DFT results

According to r2SCAN+D4, LaOBr (P4/nmm) has a total magnetic moment per formula unit of 0.00 μB. At the r2SCAN level, Mn1 Pd5 Sc2 (No. 55) shows a total magnetic moment per formula unit of 4.62 μB. According to r2SCAN+rVV10, Hf1 Sb4 Zr4 (No. 63) has a total magnetic moment per formula unit of 0.00 μB. According to r2SCAN, MnCo4Pd4 (I4/mmm) (remark: another spin order may be lower) has a total magnetic moment per formula unit of 12.93 μB.